{"formula": "Sr2ZnRhO6", "sg": "I4/m", "xc": "r2SCAN meta-GGA", "electrons per atom (filled shells, Zn 3d)": 9.9, "band centre from the valence band top (filled shells, Zn 3d) [eV]": -4.61, "electrons per atom (filled shells, Rh 4d)": 6.5, "band centre from the valence band top (filled shells, Rh 4d) [eV]": -4.81, "electrons per atom (filled shells, O 2p)": 5.1, "band centre from the valence band top (filled shells, O 2p) [eV]": -2.23}
{"formula": "hexagonal Ga3Ti5Zr", "sg": "P63/mcm", "xc": "r2SCAN meta-GGA", "electrons per atom (filled shells, Ga 4p)": 2.7, "band centre from the Fermi level (filled shells, Ga 4p) [eV]": -2.38}
{"formula": "monoclinic CoLiO4P", "sg": "C2/c", "xc": "r²SCAN+U", "electrons per atom (filled shells, Co 3d)": 7.2, "band centre from the valence band top (filled shells, Co 3d) [eV]": -2.47, "electrons per atom (filled shells, P 3p)": 1.1, "band centre from the valence band top (filled shells, P 3p) [eV]": -5.99, "electrons per atom (filled shells, O 2p)": 5.1, "band centre from the valence band top (filled shells, O 2p) [eV]": -3.73}
{"formula": "In2NpO6", "sg": "P42/mnm", "xc": "r²SCAN+U", "electrons per atom (filled shells, In 5s)": 0.5, "band centre from the valence band top (filled shells, In 5s) [eV]": -5.01, "electrons per atom (filled shells, In 5p)": 0.7, "band centre from the valence band top (filled shells, In 5p) [eV]": -3.16, "electrons per atom (filled shells, Np 6d)": 1.6, "band centre from the valence band top (filled shells, Np 6d) [eV]": -3.23}
{"formula": "trigonal Cr2KO8Pr", "sg": "P-3m1", "xc": "r2SCAN meta-GGA", "electrons per atom (filled shells, K 3p)": 6.0, "band centre from the valence band top (filled shells, K 3p) [eV]": -10.84, "electrons per atom (filled shells, Pr 5d)": 1.1, "band centre from the valence band top (filled shells, Pr 5d) [eV]": -2.61, "electrons per atom (filled shells, Cr 3d)": 3.9, "band centre from the valence band top (filled shells, Cr 3d) [eV]": -3.40}
{"formula": "C22H25NO5S", "sg": "P1", "xc": "r²SCAN+rVV10", "electrons per atom (filled shells, N 2p)": 3.8, "band centre from the valence band top (filled shells, N 2p) [eV]": -5.31, "electrons per atom (filled shells, S 3p)": 3.9, "band centre from the valence band top (filled shells, S 3p) [eV]": -2.63}
{"formula": "monoclinic CrO6SbZn2", "sg": "P21/m", "xc": "r²SCAN+U", "electrons per atom (filled shells, Zn 3d)": 9.9, "band centre from the valence band top (filled shells, Zn 3d) [eV]": -5.17, "electrons per atom (filled shells, Cr 3d)": 4.1, "band centre from the valence band top (filled shells, Cr 3d) [eV]": -2.13, "electrons per atom (filled shells, Sb 5s)": 0.7, "band centre from the valence band top (filled shells, Sb 5s) [eV]": -9.17}
{"formula": "RbGdF4", "sg": "P4/mmm", "xc": "r2SCAN meta-GGA", "electrons per atom (filled shells, Rb 4p)": 6.0, "band centre from the valence band top (filled shells, Rb 4p) [eV]": -7.11, "electrons per atom (filled shells, Gd 5d)": 0.9, "band centre from the valence band top (filled shells, Gd 5d) [eV]": -2.42, "electrons per atom (filled shells, Gd 4f)": 7.1, "band centre from the valence band top (filled shells, Gd 4f) [eV]": -1.13}
{"formula": "cubic InIrRhZr", "sg": "F-43m", "xc": "r2SCAN meta-GGA", "electrons per atom (filled shells, In 5s)": 1.1, "band centre from the Fermi level (filled shells, In 5s) [eV]": -7.11, "electrons per atom (filled shells, In 5p)": 2.3, "band centre from the Fermi level (filled shells, In 5p) [eV]": -3.96}
{"formula": "Cs4Ce3USe8", "sg": "R-3m", "xc": "r²SCAN+rVV10", "electrons per atom (filled shells, U 5f)": 3.2, "band centre from the valence band top (filled shells, U 5f) [eV]": -0.13, "electrons per atom (filled shells, Se 4p)": 4.8, "band centre from the valence band top (filled shells, Se 4p) [eV]": -3.11}
{"formula": "rhombohedral LaO12Tc3", "sg": "R3c", "xc": "r2SCAN meta-GGA", "electrons per atom (filled shells, La 5d)": 1.1, "band centre from the valence band top (filled shells, La 5d) [eV]": -2.44, "electrons per atom (filled shells, La 4f)": 0.2, "band centre from the valence band top (filled shells, La 4f) [eV]": -1.21, "electrons per atom (filled shells, Tc 4d)": 4.2, "band centre from the valence band top (filled shells, Tc 4d) [eV]": -3.90}
{"formula": "monoclinic GeLa6Pt3", "sg": "P21/m", "xc": "r2SCAN meta-GGA", "electrons per atom (filled shells, La 5d)": 2.1, "band centre from the Fermi level (filled shells, La 5d) [eV]": -2.17, "electrons per atom (filled shells, La 4f)": 0.2, "band centre from the Fermi level (filled shells, La 4f) [eV]": -2.25, "electrons per atom (filled shells, Pt 5d)": 8.9, "band centre from the Fermi level (filled shells, Pt 5d) [eV]": -3.82}
{"formula": "monoclinic As5La", "sg": "P21/m", "xc": "r2SCAN meta-GGA", "electrons per atom (filled shells, As 4p)": 3.3, "band centre from the valence band top (filled shells, As 4p) [eV]": -3.70}
{"formula": "orthorhombic Bi2Rb3Sc", "sg": "Ibam", "xc": "r²SCAN+rVV10", "electrons per atom (filled shells, Rb 4p)": 6.0, "band centre from the valence band top (filled shells, Rb 4p) [eV]": -12.33, "electrons per atom (filled shells, Sc 3d)": 1.6, "band centre from the valence band top (filled shells, Sc 3d) [eV]": -1.05, "electrons per atom (filled shells, Bi 6s)": 1.8, "band centre from the valence band top (filled shells, Bi 6s) [eV]": -9.71}
{"formula": "monoclinic Bi2Mo3O16Te2", "sg": "C2/c", "xc": "r2SCAN meta-GGA", "electrons per atom (filled shells, Bi 6s)": 1.8, "band centre from the valence band top (filled shells, Bi 6s) [eV]": -7.63, "electrons per atom (filled shells, Bi 6p)": 1.2, "band centre from the valence band top (filled shells, Bi 6p) [eV]": -3.72, "electrons per atom (filled shells, Mo 4d)": 3.4, "band centre from the valence band top (filled shells, Mo 4d) [eV]": -4.32}
{"formula": "tetragonal AsNi3", "sg": "I-4", "xc": "r2SCAN meta-GGA", "electrons per atom (filled shells, Ni 3d)": 8.9, "band centre from the Fermi level (filled shells, Ni 3d) [eV]": -1.93, "electrons per atom (filled shells, As 4s)": 1.6, "band centre from the Fermi level (filled shells, As 4s) [eV]": -13.00, "electrons per atom (filled shells, As 4p)": 3.8, "band centre from the Fermi level (filled shells, As 4p) [eV]": -5.66}
{"formula": "tetragonal InRh3", "sg": "I4/mmm", "xc": "r2SCAN meta-GGA", "electrons per atom (filled shells, Rh 4d)": 8.3, "band centre from the Fermi level (filled shells, Rh 4d) [eV]": -2.62, "electrons per atom (filled shells, In 5s)": 1.1, "band centre from the Fermi level (filled shells, In 5s) [eV]": -6.83, "electrons per atom (filled shells, In 5p)": 2.1, "band centre from the Fermi level (filled shells, In 5p) [eV]": -3.88}
{"formula": "orthorhombic Ca5Ga6Mg", "sg": "Immm", "xc": "r2SCAN meta-GGA", "electrons per atom (filled shells, Ga 4s)": 1.5, "band centre from the Fermi level (filled shells, Ga 4s) [eV]": -5.90, "electrons per atom (filled shells, Ga 4p)": 2.7, "band centre from the Fermi level (filled shells, Ga 4p) [eV]": -1.84}
{"formula": "Ba8RhPt2Ag", "sg": "P2/m", "xc": "r2SCAN meta-GGA", "electrons per atom (filled shells, Ba 5p)": 6.0, "band centre from the Fermi level (filled shells, Ba 5p) [eV]": -14.16, "electrons per atom (filled shells, Rh 4d)": 9.1, "band centre from the Fermi level (filled shells, Rh 4d) [eV]": -1.64, "electrons per atom (filled shells, Pt 5d)": 9.5, "band centre from the Fermi level (filled shells, Pt 5d) [eV]": -2.88}
{"formula": "tetragonal AuIn3Pd12", "sg": "P4/mmm", "xc": "r2SCAN meta-GGA", "electrons per atom (filled shells, Pd 4d)": 9.4, "band centre from the Fermi level (filled shells, Pd 4d) [eV]": -2.46, "electrons per atom (filled shells, Au 5d)": 9.7, "band centre from the Fermi level (filled shells, Au 5d) [eV]": -4.22, "electrons per atom (filled shells, In 5s)": 1.1, "band centre from the Fermi level (filled shells, In 5s) [eV]": -6.16}
{"formula": "orthorhombic B6PtSc2", "sg": "Pbam", "xc": "r2SCAN meta-GGA", "electrons per atom (filled shells, Sc 3d)": 1.9, "band centre from the Fermi level (filled shells, Sc 3d) [eV]": -3.43, "electrons per atom (filled shells, Pt 5d)": 8.5, "band centre from the Fermi level (filled shells, Pt 5d) [eV]": -5.64, "electrons per atom (filled shells, B 2p)": 2.6, "band centre from the Fermi level (filled shells, B 2p) [eV]": -5.17}
{"formula": "monoclinic Cl4F2PbRb2", "sg": "C2/m", "xc": "r²SCAN+rVV10", "electrons per atom (filled shells, Rb 4p)": 6.0, "band centre from the valence band top (filled shells, Rb 4p) [eV]": -8.19, "electrons per atom (filled shells, Pb 6s)": 1.1, "band centre from the valence band top (filled shells, Pb 6s) [eV]": -7.17, "electrons per atom (filled shells, Pb 6p)": 0.9, "band centre from the valence band top (filled shells, Pb 6p) [eV]": -3.00}
{"formula": "monoclinic Cl2Cs2F4Ti", "sg": "C2/m", "xc": "r²SCAN+rVV10", "electrons per atom (filled shells, Cs 5p)": 6.0, "band centre from the valence band top (filled shells, Cs 5p) [eV]": -5.47, "electrons per atom (filled shells, Ti 3d)": 1.9, "band centre from the valence band top (filled shells, Ti 3d) [eV]": -3.20, "electrons per atom (filled shells, Cl 3p)": 5.6, "band centre from the valence band top (filled shells, Cl 3p) [eV]": -0.60}
{"formula": "monoclinic CsInS2", "sg": "C2/c", "xc": "r²SCAN+rVV10", "electrons per atom (filled shells, Cs 5p)": 6.0, "band centre from the valence band top (filled shells, Cs 5p) [eV]": -7.30, "electrons per atom (filled shells, In 5s)": 0.9, "band centre from the valence band top (filled shells, In 5s) [eV]": -5.60, "electrons per atom (filled shells, In 5p)": 1.6, "electrons per atom (filled shells, S 3p)": 4.9}
{"formula": "monoclinic Au4PdZn", "sg": "C2/m", "xc": "r2SCAN meta-GGA", "electrons per atom (filled shells, Pd 4d)": 9.5, "band centre from the Fermi level (filled shells, Pd 4d) [eV]": -2.47, "electrons per atom (filled shells, Au 5d)": 9.8, "band centre from the Fermi level (filled shells, Au 5d) [eV]": -4.54, "electrons per atom (filled shells, Zn 3d)": 10, "band centre from the Fermi level (filled shells, Zn 3d) [eV]": -7.66}
{"formula": "orthorhombic CoRh5Sc6", "sg": "Cmmm", "xc": "r2SCAN meta-GGA", "electrons per atom (filled shells, Sc 3d)": 1.8, "band centre from the Fermi level (filled shells, Sc 3d) [eV]": -2.48, "electrons per atom (filled shells, Co 3d)": 7.9, "band centre from the Fermi level (filled shells, Co 3d) [eV]": -1.89, "electrons per atom (filled shells, Rh 4d)": 8.4, "band centre from the Fermi level (filled shells, Rh 4d) [eV]": -2.88}
{"formula": "orthorhombic CaO5Se2", "sg": "Pbca", "xc": "r2SCAN meta-GGA", "electrons per atom (filled shells, Se 4p)": 2.1, "band centre from the valence band top (filled shells, Se 4p) [eV]": -4.78, "electrons per atom (filled shells, O 2p)": 4.9, "band centre from the valence band top (filled shells, O 2p) [eV]": -2.57}
{"formula": "tetragonal EuF6NaRb2", "sg": "I4/m", "xc": "r2SCAN meta-GGA", "electrons per atom (filled shells, Rb 4p)": 5.9, "band centre from the valence band top (filled shells, Rb 4p) [eV]": -8.87, "electrons per atom (filled shells, Eu 5d)": 1.1, "band centre from the valence band top (filled shells, Eu 5d) [eV]": -3.25, "electrons per atom (filled shells, Eu 4f)": 6.1, "band centre from the valence band top (filled shells, Eu 4f) [eV]": -0.70}
{"formula": "orthorhombic Mo2W", "sg": "Fmmm", "xc": "r2SCAN meta-GGA", "electrons per atom (filled shells, W 5d)": 4.9, "band centre from the Fermi level (filled shells, W 5d) [eV]": -3.17, "electrons per atom (filled shells, Mo 4d)": 5.2, "band centre from the Fermi level (filled shells, Mo 4d) [eV]": -3.02}
{"formula": "monoclinic Au6Ga2Ge", "sg": "C2/m", "xc": "r2SCAN meta-GGA", "electrons per atom (filled shells, Au 5d)": 9.7, "band centre from the Fermi level (filled shells, Au 5d) [eV]": -4.67, "electrons per atom (filled shells, Ga 4s)": 1.4, "band centre from the Fermi level (filled shells, Ga 4s) [eV]": -6.47, "electrons per atom (filled shells, Ga 4p)": 2.2, "band centre from the Fermi level (filled shells, Ga 4p) [eV]": -4.35}
{"formula": "monoclinic AgGaSn", "sg": "Cm", "xc": "r2SCAN meta-GGA", "electrons per atom (filled shells, Ag 4d)": 9.8, "band centre from the Fermi level (filled shells, Ag 4d) [eV]": -5.26, "electrons per atom (filled shells, Ga 4s)": 1.3, "band centre from the Fermi level (filled shells, Ga 4s) [eV]": -5.94, "electrons per atom (filled shells, Ga 4p)": 2.1, "band centre from the Fermi level (filled shells, Ga 4p) [eV]": -4.05}
{"formula": "W3Fe", "sg": "Cmmm", "xc": "r2SCAN meta-GGA", "electrons per atom (filled shells, W 5d)": 5.0, "band centre from the Fermi level (filled shells, W 5d) [eV]": -3.14, "electrons per atom (filled shells, Fe 3d)": 6.6, "band centre from the Fermi level (filled shells, Fe 3d) [eV]": -2.79}